Computed values

ZnMgS2 (010) in Pmc21, no. 26, 6.8 Å film by HSE06+BSE => binding energy of the first direct exciton 0.912 eV, energy of the lowest optically active exciton 3.106 eV
BiFeB2O6 in R-3, no. 148 by r2SCAN+U => bulk modulus K 159 GPa
Sc2Si3 in Fdd2 by DFT-r2SCAN => mean atomic volume 16.5 A^3/atom
NiLa2Ba2Te2O12 in R-3, no. 148 by r2SCAN+U => largest phonon frequency in the Brillouin zone 727 cm-1, highest Γ-point LO phonon wavenumber 726 cm-1, DOS-weighted average phonon frequency ω_av 324 cm-1, Debye temperature Θ_D based on the mean phonon frequency ⟨ω⟩ 622 K, widest gap in the phonon density of states 42 cm-1, energy of zero-point lattice vibrations 60.3 meV/atom
Al2AgNaO4 (01-11) in P-3m1, no. 164 by r2SCAN+rVV10 => surface energy 1.31 J/m2
Ba2LaMoO6 in C2/m by r2SCAN+U => antiferromagnetic transition temperature 26 K, T_ord (mean field) 40 K, Curie–Weiss θ -36 K, energy span of the magnon dispersion 23 meV, spin-wave velocity v_sw (maximum) 14 km/s, smallest spin wave velocity 2.9 km/s
MgSb4Se7 in C2/m, no. 12 by r2SCAN+rVV10 => valence-band separation E_v1 − E_v2 0.57 eV
C9H14CdKN3O10 in P-1, no. 2 by r2SCAN+rVV10 => shear modulus G 10.3 GPa, Young's modulus 27.6 GPa, Poisson's ratio σ 0.33, mass density 2.21 g cm⁻³, bulk modulus 20.0 GPa, universal anisotropy factor A_U 3.1